{"compound": "tetragonal AgNa2O4P", "space_group": "I-42m", "method": "AM05", "directional harmonic mean hole mass ⟨1/mh*⟩⁻¹ [m₀]": 1.706}